Calculated properties

Within r2SCAN+rVV10, molybdenum trioxide (100) (Pnma) on a polonium dioxide (110) (Fm$\bar{3}$m) substrate is found to have an ideal work of separation of 0.28 J/m2, a minimum interfacial distance of 2.88 Å and a dipole-induced potential shift at the interface of 1.35 eV. Sr3Ir2O7 [P2/c] was studied in r2SCAN, where its E$_f$ equals -2.02 eV/atom. La$_6$Co$_3$Bi [P2$_1$/m] was studied in r2SCAN, where its electronic density of states N(E$_F$) with SO coupling equals 0.63 per eV per atom. ordered Mg$_{0.5}$Hg$_{0.5}$Se [Pmn2$_1$] was studied in r2SCAN+SOC, where its spin-orbit-induced spin splitting in the valence band equals 0.00 meV, its VB spin-splitting coefficient α equals 0.05 eV Å, its spin splitting of the conduction band equals 0.00 meV and its spin-splitting strength α in the conduction band equals 0.06 eV Å. AuSbSe$_2$ [R$\bar{3}$m] was studied in PET-OMat-S (machine-learned potential), where its E$_f$ equals -0.06 eV/atom. Within r2SCAN, Ba2V4Te3O18 [C2/c] is found to have an avg. Bader charge (Ba) of 1.70 e, an avg. Bader charge (V) of 2.25 e, an avg. Bader charge (Te) of 2.50 e and an avg. Bader charge (O) of -1.11 e. Within r2SCAN+U, pyrochlore Lu$_2$V$_2$O$_7$ is found to have an elastic modulus c$_{11}$ of 388 GPa, an elastic modulus c$_{12}$ of 135 GPa and an elastic modulus c$_{44}$ of 87.3 GPa. Within LDA, Ti3TaIn2 [P4/mmm] (at 7.5 GPa) is found to have a density of states N(E) averaged over approximately E$_F$ ± 0.2 eV of 0.688 states/eV per atom. Within HSE06, GeSi3C4 [P-43m] is found to have a computed E$_{gap}$ of 2.43 eV. Within MACE-MPA-0 (machine-learned potential), ordered YTiSi$_{0.75}$Ge$_{0.25}$ [I4mm] is found to have a polycrystalline shear wave velocity of 3.356 km s⁻¹ and a Θ$_D$ (elastic) of 405.1 K. Within r2SCAN, Sr6AuZn [I4/mmm] is found to have an average Bader volume of Sr of 38.9 Å3, an average Bader volume of Au of 47.9 Å3 and an average Bader volume of Zn of 46.3 Å3. Within PET-OMat-S (machine-learned potential), TiV$_2$Cu [P4mm] is found to have a C$_{44}$ of 39.15 GPa, a ν$_{VRH}$ of 0.364, a longitudinal acoustic velocity (polycrystalline average) of 5.487 km s⁻¹, a polycrystalline shear wave velocity of 2.540 km s⁻¹ and a Θ$_D$ (elastic) of 353.5 K. Within r2SCAN, K$_2$SrSn$_4$ [C2/c] is found to have an electronic density of states at the Fermi level N(E$_F$) of 0.12 per eV per atom. Within HSE06, CoPtF6 [P-31c] (remark: doubtful: it includes the strain energy of another functional's geometry) is found to have an E$_f$ of -1.87 eV/atom. Within r2SCAN, MgNi$_2$P [Pnma] is found to have an unscreened intraband plasma energy of 2.57 eV, a minimum unscreened ħω_p over polarizations of 1.82 eV, a solar absorptance of an opaque sample of 47 %, a luminous transmittance T$_{lum}$ for a 10 nm thin film of 29 % and a mean imaginary part of the interband dielectric function from 800 to 2500 nm of 29. Within r2SCAN, Pd$_8$Sn$_2$Bi [Immm] is found to have an electronic density of states at the Fermi level N(E$_F$) of 0.38 per eV per atom. ordered LiMg$_{0.5}$Hg$_{0.5}$F$_4$ [Cmmm] was studied in r2SCAN, where its absolute local spin moment on Hg including SOC equals 0.52 μ_B. Within r2SCAN, wurtz-stannite Ag$_2$CdSiS$_4$ is found to have a K/μ of 3.75, a compressional wave velocity of 4.27 km s⁻¹, a transverse sound velocity of 1.89 km s⁻¹, an average sound velocity of 2.14 km s⁻¹, a T$_D$ of 226 K and a glass limit of κ$_{lat}$ of 0.57 W/m-K. Within HSE06, the BaAgTeF(101) surface [P4/nmm] (Te termination above AgF, from the bulk band edges) is found to have an E$_{vac}$ − E$_{CBM}$ of 2.56 eV. Within HSE06+D3, PICl$_6$ [P$\bar{4}$2$_1$m] (pressurized to 4 GPa) is found to have a unit-cell edge length a of 8.708 Å, a lattice parameter c of 5.366 Å, a ρ$_{calc}$ of 3.025 g/cm^3, a mean distance to the closest neighbouring atom of 2.146 Å, a minimum first-shell distance around I of 2.505 Å and a longest I bond length in the first coordination shell of 2.505 Å. When PICl6 (tetragonal, P-421m) at ambient pressure is measured, a = 9.26, c = 5.68 Å (single crystal, X-ray diffraction) and the density is 2.53 g/cm³ (single crystal, X-ray density from lattice constants, X-ray diffraction). Within r2SCAN with hybrid band edges, an Al$_2$Be$_2$O$_5$/gallium nitride stack (remark: a learned potential made the glass; this method failed a lab check: barrier for electrons) is found to have a conduction band offset (Al$_2$Be$_2$O$_5$ relative to GaN) of 2.78 eV. Within r2SCAN, La$_2$MgSnC [P4/mmm] is found to have a perceptual lightness L* of 71, a CIELAB a* (+ red, − green) of 1, a b* of -5 and a CIELAB chroma of 5. Within r2SCAN, HfCoIn [Cmcm] is found to have a ρ$_{calc}$ of 10.67 g/cm^3, an energy above the convex hull of competing phases of 69 meV per atom, a cohesive energy per atom of 4.76 eV/atom and a DOS at E$_F$ of 0.38 per eV per atom. Within r2SCAN+rVV10, Pm-3m ScF3(110) on P31c Si3N4(10-10) is found to have an ideal work of separation of 2.68 J/m2, a minimum interfacial distance of 1.65 Å and a dipole-induced potential shift at the interface of 0.59 eV.